Task: estimate the r²SCAN result for LaIrC (space group P42/mmc).
Answer: field gradient Vzz (La) -7.58 ×10²¹ V/m², field gradient's asymmetry (La) 0.00, quadrupole coupling size (La) 37.8 MHz, highest NQR line (La) 8.09 MHz, field gradient Vzz (C) -4.46 ×10²¹ V/m² and field gradient's asymmetry (C) 0.01

Task: estimate the r2SCAN+rVV10 with HSE06 band edges result for Cr on the Sn site in Ag2BeSnSe4 (space group I-42m) (in the growth limit that most favours this defect) (remark: further charges may be stable).
Answer: formation energy with Fermi level in mid gap 1.17 eV

Q: What does r²SCAN give for ScVAl (space group Imma)?
A: The states at the Fermi level per eV per atom of its element (Sc 3d) is 0.90, the states at the Fermi level per eV per atom of its element (V 3d) is 0.78 and the states at the Fermi level per eV per atom of its element (Al 3p) is 0.25.

Q: What does r2SCAN+rVV10 give for P6/mmm La10Si8O3(10-10) on Cmcm YGe(010)?
A: The work of separation is 1.69 J/m², the shortest distance across is 2.50 Å and the contact potential is -1.40 eV.

Q: What does r2SCAN with spin–orbit coupling give for electrons in NaB3H8 (space group Pmn21)?
A: The highest power factor over relaxation time (300 K) is 9.6 ×10¹⁰ W/(m K² s), the highest power factor over relaxation time (600 K) is 22 ×10¹⁰ W/(m K² s) and the highest power factor over relaxation time (900 K) is 35 ×10¹⁰ W/(m K² s).

Task: estimate the PBEsol result for W4Nb3Mo (space group Cm).
Answer: longitudinal speed of sound in a polycrystal 5.373 km/s, transverse speed of sound in a polycrystal 2.785 km/s and elastic Debye temperature 366.8 K

Task: estimate the r2SCAN+rVV10 result for a (11-20) slab of Mg2Ni3In (space group P63/mmc) (7.6 Å thick) (remark: doubtful: it includes the strain energy of another functional's geometry).
Answer: surface energy 1.62 J/m2

Q: What does PBEsol+DMFT give for a film with its surfaces parallel to the (0001) planes of CoCu4 (parent-cubic {111} orientation, thickness of about 10 Å, with replacement of the outermost copper by iron)?
A: The largest lasting moment of a d shell in the paramagnet is 2.345 μB and the largest instantaneous moment of a d shell is 2.651 μB.

Task: estimate the r²SCAN result for Ta4MoC4 (space group I4/m).
Answer: states at Fermi level with spin-orbit coupling 0.23 per eV per atom

Task: estimate the r²SCAN result for Nb3Ni2 (space group I4/mmm).
Answer: resistivity times mean free path along worst axis 18.8 ×10⁻¹⁶ Ω m²

Q: What does r2SCAN+U give for Ce2W3O12 (space group C2/c)?
A: The magnetisation is 0.092 T.

Q: What does r2SCAN+rVV10 shifted to the HSE06 gap give for C8H15N5O8 (space group P-1)?
A: The refractive index at long wavelengths is 1.63, the electronic permittivity is 2.67, the refractive index at 589 nm is 1.65, the birefringence at long wavelengths is 0.267, the birefringence at 589 nm is 0.283 and the Abbe number is 46.